HgZn3SeS3 (Pmm2); Stillinger-Weber (force field); elastic Debye temperature θD 268.2 K
monoclinic NaHO; HSE06 hybrid DFT; elastic Debye temperature θD 409.4 K
Ba2SrSiCl2 (#71); rVV10; elastic Debye temperature θD 193.8 K
Pd4Cu3Sn2 (C2/m); DFT (PBEsol); elastic Debye temperature θD 292.7 K
Cs3KPd2H4 (#38), in the Cs3RbPd2H4 lattice; DFT (PBEsol); elastic Debye temperature θD 115.4 K
CrPt2Cu (P4/mmm); SevenNet-l3i5 (machine-learned potential); elastic Debye temperature θD 297.1 K
Sc2SbAs (#166); r2SCAN meta-GGA; elastic Debye temperature θD 355.6 K
CsRb2In9 (#119); PET-MAD-S 1.6 (machine-learned potential); elastic Debye temperature θD 157.2 K
BaPH (#160); DFT (PBEsol); elastic Debye temperature θD 255.4 K
Sn2Si3C3 (Pm); HSE06 hybrid DFT; elastic Debye temperature θD 490.8 K
Nb2Ta2CN3 (#6); DFT (PBEsol); elastic Debye temperature θD 646.9 K